{"formula": "Y4NiCr3O12", "sg": "P-1, No. 2", "xc": "r²SCAN+U", "elastic constant (C11) [GPa]": 303, "elastic constant (C12) [GPa]": 155, "elastic constant (C13) [GPa]": 124, "elastic constant (C22) [GPa]": 322, "elastic constant (C23) [GPa]": 135, "elastic constant (C33) [GPa]": 330}
{"formula": "La2IrAgZn4", "sg": "Amm2, No. 38", "xc": "DFT-r2SCAN", "remark": "elastically unstable", "elastic constant (C11) [GPa]": 89.4, "elastic constant (C12) [GPa]": 82.4, "elastic constant (C13) [GPa]": 42.4, "elastic constant (C22) [GPa]": 130, "elastic constant (C23) [GPa]": 62.8, "elastic constant (C33) [GPa]": 134}
{"formula": "Cu3Mo2O9", "sg": "P-1, No. 2", "xc": "DFT-r2SCAN", "elastic constant (C24) [GPa]": -11.4, "elastic constant (C25) [GPa]": 6.9, "elastic constant (C26) [GPa]": -12.7, "elastic constant (C34) [GPa]": -17.6, "elastic constant (C35) [GPa]": 10.9, "elastic constant (C36) [GPa]": -21.7}
{"formula": "ScCo2B2", "sg": "I4/mmm, No. 139", "xc": "DFT-r2SCAN", "elastic constant (C11) [GPa]": 379, "elastic constant (C12) [GPa]": 142, "elastic constant (C13) [GPa]": 103, "elastic constant (C33) [GPa]": 252, "elastic constant (C44) [GPa]": 147, "elastic constant (C66) [GPa]": 208}
{"formula": "SnP7", "sg": "P21/c", "xc": "DFT-r2SCAN", "elastic constant (C11) [GPa]": 154, "elastic constant (C12) [GPa]": 6.9, "elastic constant (C13) [GPa]": 8.0, "elastic constant (C22) [GPa]": 50.1, "elastic constant (C23) [GPa]": 13.5, "elastic constant (C33) [GPa]": 53.7}
{"formula": "Bi2MnF8", "sg": "C2/m, No. 12", "xc": "r²SCAN+U", "elastic constant (C11) [GPa]": 134, "elastic constant (C12) [GPa]": 98.5, "elastic constant (C13) [GPa]": 64.3, "elastic constant (C22) [GPa]": 178, "elastic constant (C23) [GPa]": 118, "elastic constant (C33) [GPa]": 138}
{"formula": "Mg4Pt2Ga3", "sg": "C2/m", "xc": "DFT-r2SCAN", "elastic constant (C11) [GPa]": 121, "elastic constant (C12) [GPa]": 62.9, "elastic constant (C13) [GPa]": 42.0, "elastic constant (C22) [GPa]": 177, "elastic constant (C23) [GPa]": 58.1, "elastic constant (C33) [GPa]": 141}
{"formula": "Pt2Ge3", "sg": "P21/m, No. 11", "xc": "DFT-r2SCAN", "elastic constant (C11) [GPa]": 189, "elastic constant (C12) [GPa]": 96.4, "elastic constant (C13) [GPa]": 94.8, "elastic constant (C22) [GPa]": 123, "elastic constant (C23) [GPa]": 117, "elastic constant (C33) [GPa]": 211}
{"formula": "Ti2NiP5", "sg": "Pnma", "xc": "DFT-r2SCAN", "elastic constant (C44) [GPa]": 105, "elastic constant (C55) [GPa]": 95.0, "elastic constant (C66) [GPa]": 120}
{"formula": "Li4P4O8N4H4·4H2O", "sg": "P-1, No. 2", "xc": "DFT-r2SCAN", "elastic constant (C11) [GPa]": 60.4, "elastic constant (C12) [GPa]": 21.4, "elastic constant (C13) [GPa]": 20.5, "elastic constant (C22) [GPa]": 85.6, "elastic constant (C23) [GPa]": 22.4, "elastic constant (C33) [GPa]": 58.3}
{"formula": "Mg16GaAl12", "sg": "Cm, No. 8", "xc": "DFT-r2SCAN", "elastic constant (C44) [GPa]": 35.8, "elastic constant (C55) [GPa]": 20.5, "elastic constant (C66) [GPa]": 21.6, "elastic constant (C15) [GPa]": -0.3, "elastic constant (C25) [GPa]": 0.5, "elastic constant (C35) [GPa]": -2.8}
{"formula": "Ca3PtZn8", "sg": "R-3m, No. 166", "xc": "DFT-r2SCAN", "elastic constant (C11) [GPa]": 110, "elastic constant (C12) [GPa]": 48.8, "elastic constant (C13) [GPa]": 48.5, "elastic constant (C33) [GPa]": 151, "elastic constant (C44) [GPa]": 43.8, "elastic constant (C14) [GPa]": 5.8}